Calculated properties

crystal & symmetry & case & theory & result \\
\hline
Cs$_2$Cu$_3$O$_4$(0001) surface & R$\bar{3}$m & - & r2SCAN+U+rVV10 & surface ionization energy 2.19 eV \\
Sc6Ni2Cu & Immm & - & DFT (r2SCAN) & B$_0$ 79 GPa \\
WMo2TaO8 & P2/m & +2.25% shear strain between [100] and [001] & DFT (PBEsol) & electronic density of states near the Fermi level (within about 0.4 eV) 0.415 states/eV per atom; strain energy E$_s$ 5.504 meV per atom; shear stress τ 7.126 GPa \\
SrCaRu2Ge2 & P4mm & - & DFT (r2SCAN) & bare intraband plasma frequency ħω_p 1.77 eV; minimum unscreened ħω_p over polarizations 0.88 eV; ħω of the lowest plasmon 13.98 eV; solar absorptance of an opaque sample 52 %; visible light transmittance of a 10 nm film 34 %; width of the hyperbolic region 0.00 eV \\